At the r2SCAN+rVV10 level, C₂O₂Cl₄ in P2₁/c shows a mean Bader charge (C) of 1.37 e, a mean Bader charge (O) of -1.14 e and a mean Bader charge (Cl) of -0.12 e.

At the r2SCAN+rVV10 level, BiAgNa₂Br₆ in R3 shows a mean Bader charge (Na) of 0.87 e, a mean Bader charge (Ag) of 0.56 e, a mean Bader charge (Bi) of 1.51 e and a mean Bader charge (Br) of -0.64 e.

At the r2SCAN+rVV10 level, Sn4AsSe3 in I4/mmm shows a mean Bader charge (Sn) of 0.86 e, a mean Bader charge (As) of -0.79 e and a mean Bader charge (Se) of -0.89 e.

According to r2SCAN+rVV10, SiH₂Se in Pnna has a mean Bader charge (Si) of 2.53 e, a mean Bader charge (H) of -0.67 e and a mean Bader charge (Se) of -1.20 e.